DFT results

polar orthorhombic ZrO₂ (110) grown on cubic BN (110) by r2SCAN+rVV10 -> work per unit area to separate the interface into two free surfaces 2.49 J m⁻², smallest cross-interface atomic separation 1.54 Å, interface dipole -3.20 eV
HfB₂ (0001) grown on Fe₄N (111) by r2SCAN+rVV10 -> work per unit area to separate the interface into two free surfaces 5.50 J m⁻², smallest cross-interface atomic separation 2.20 Å, work function of HfB₂ minus that of Fe₄N -0.79 eV